Computed values

## Ta<sub>2</sub>NbC<sub>3</sub> (P6<sub>3</sub>/mmc), H at an interstitial site (H<sub>i</sub>)
r²SCAN results
single-atom hydrogen binding energy in the host: -1.27 eV
V(host + one H atom) − V(host): 1.9 Å³
change in total magnetization of the cell upon insertion of one H atom: 0.00 Bohr magnetons

## Tm2Pd2Pb (P4/mbm), interstitial H
r²SCAN results
remark: 4f moments left out
single-atom hydrogen binding energy in the host: 0.20 eV
V(host + one H atom) − V(host): 2.4 Å³
change in total magnetization of the cell upon insertion of one H atom: 0.00 Bohr magnetons

## LaErAl<sub>4</sub> (P6/mmm), H at an interstitial site (H<sub>i</sub>)
r²SCAN results
remark: 4f moments left out
single-atom hydrogen binding energy in the host: 0.40 eV
V(host + one H atom) − V(host): 0.0 Å³
change in total magnetization of the cell upon insertion of one H atom: 0.00 Bohr magnetons

## BaSrAl<sub>6</sub> (Amm2), H at an interstitial site (H<sub>i</sub>)
r²SCAN results
single-atom hydrogen binding energy in the host: 0.48 eV
V(host + one H atom) − V(host): -1.4 Å³
change in total magnetization of the cell upon insertion of one H atom: 0.00 Bohr magnetons

## ZrNiAl (P-62m), H at an interstitial site (H<sub>i</sub>)
r²SCAN results
single-atom hydrogen binding energy in the host: 0.62 eV
V(host + one H atom) − V(host): 2.1 Å³
change in total magnetization of the cell upon insertion of one H atom: 0.00 Bohr magnetons